At the ensemble Monte Carlo (on r2SCAN's valleys corrected by HSE06) level, HgAl2Te4 (I-4) shows an electron drift velocity under an applied field of 100 kV/cm of 0.81 10⁷ cm/s.